DFT results

With r2SCAN+rVV10, we obtain for PbTlTe2Cl2 (space group Cmcm) a smallest principal plasma frequency ħω_p of 0.03 eV, an α_sol (flat surface) of 46 %, a plasmonic figure of merit −ε′/ε″ at 1550 nm of 3.42, a reflectivity at 1550 nm of 70 % and a polarization contrast in reflectance at 1550 nm of 73 points.
With PET-MAD-S 1.6 (machine-learned potential), we obtain for ZnBa3P2S (space group P4/mmm) (1.5 GPa) a min. optical phonon freq. at Γ (imag. as negative) of 35.01 1/cm.
With DFT-PBEsol, we obtain for Zr2CN (space group P4/mmm) an electronic DOS in a window of about ±0.4 eV centered on the Fermi energy of 0.255 states/eV per atom, a Voigt–Reuss–Hill shear modulus of 180.1 GPa, a Young's modulus E in the Hill approximation of 436.9 GPa, an ω_max(Γ) of the simulation cell of 531.0 1/cm, a mixing energy relative to ZrC and ZrN in the Fm-3m structure of -44.63 meV atom⁻¹ and a Poisson's ratio from the Hill-averaged bulk and shear moduli of 0.213.
With r2SCAN+U, we obtain for Na4Rb2O3 (space group P-3m1) a ΔEf of -1.3 eV per atom.
Calculations on C (space group Fd-3m) (+1.6% uniaxial strain along [001], other dimensions held) with RPBE yield a min. optical phonon freq. at Γ (imag. as negative) of 1252 1/cm.
Calculations on W2Mn3Sr3O12 (space group C2) with DFT (r2SCAN) yield a computed E_gap of 1.1 eV.
Calculations on a neutral vacant cadmium site (next to 3 S and 1 Se) in ordered CdS0.5Se0.5 (space group R3m) (28-site supercell) with DFT-PBEsol (remark: doubtful) yield a total spin moment ms of the cell of 0.468 μB and a largest atomic spin magnetic moment of 0.036 μB.
Calculations on Al6N5As (space group R32) with r2SCAN+rVV10 yield a computed E_gap of 1.1 eV.
With DFT-PBEsol, we obtain for VInNAs (space group R3m) (remark: doubtful) a ΔEf of -0.2 eV per atom.
Calculations on chlorine oxide trifluoride (ClOF3) (space group Cm) with hybrid DFT (HSE06) yield a computed smallest direct band-gap energy Eg,dir of 5.44 eV.
With r2SCAN+U+rVV10, we obtain for VLiBr4 (space group P2_1/c) a current spin polarization along the optimal direction of 0.0 %, a maximum altermagnetic spin splitting of 0.00 eV, an average altermagnetic spin splitting of 0.000 eV and a stabilization energy of the best altermagnetic state over the best non-altermagnetic state of -12.2 meV per magnetic atom.
With r2SCAN+rVV10, we obtain for Bi8Pt5I3 (space group C2/m) a volume of 29 Å3/atom.
Calculations on TiS2C2N2Cl2 (space group P-1) with r2SCAN+rVV10 yield a mass per unit volume of 2.19 g cm⁻³, an E_hull (compound itself excluded from the hull) of 226 meV atom⁻¹ and a cohesive energy of 4.87 eV per atom.
With DFT (r2SCAN), we obtain for MoNaBr4 (space group I4_1md) a mass per unit volume of 4.25 g cm⁻³, an E_hull (compound itself excluded from the hull) of 112 meV atom⁻¹ and a cohesive energy of 3.03 eV per atom.
With DFT-PBEsol, we obtain for ordered Ga0.5Al0.5N (space group P4/mmm) (5 GPa) a min. optical phonon freq. at Γ (imag. as negative) of 230.2 1/cm, a mean phonon thermal conductivity κph at a temperature of 300 K of 32.06 W/mK, a lattice thermal conductivity perpendicular to the c axis at 300 K of 34.05 W/mK, a c-axis lattice thermal conductivity at 300 K of 28.08 W/mK and a Tr(κL)/3 at 300 K with zero isotopic mass variance of 32.29 W/mK.
With r2SCAN+U, we obtain for OsFeBa3O7 (space group Cm) a computed E_gap of 1.2 eV.